First-principles data

* Dy3Rh7Si4 [C2/m]: DFT-r2SCAN (remark: 4f moments left out) magnetic moment 0.00 μB/formula unit
* VWSe2S2 [P-6m2]: DFT-r2SCAN (remark: the magnetic order is undecided) magnetic moment 1.00 μB/formula unit
* Na3Mg2Ga9 [Immm]: DFT-r2SCAN magnetic moment 0.00 μB/formula unit
* KZr4O2N3 [R-3m]: DFT-r2SCAN magnetic moment 0.00 μB/formula unit
* VMnFe4 [P-6m2]: DFT-PBEsol (remark: doubtful; another spin order may be lower) magnetic moment 6.44 μB/formula unit
* K3Ag3As2 [R-3m]: r2SCAN+rVV10 magnetic moment 0.00 μB/formula unit
* skutterudite CeRu4P12: MS2 magnetic moment 0.00 μB/formula unit
* GeSeS [I2_12_12_1]: r2SCAN+rVV10 magnetic moment 0.00 μB/formula unit
* KTlPaBr6 [P-31c]: r2SCAN+rVV10 magnetic moment 1.00 μB/formula unit
* RuCoPtPd [Pmmm]: DFT-PBEsol (remark: another spin order may be lower) magnetic moment 2.48 μB/formula unit
* SrVO3F [P-62m]: DFT-r2SCAN magnetic moment 0.00 μB/formula unit
* SrGdCoMnO6 [P1]: r2SCAN+U magnetic moment 14.0 μB/formula unit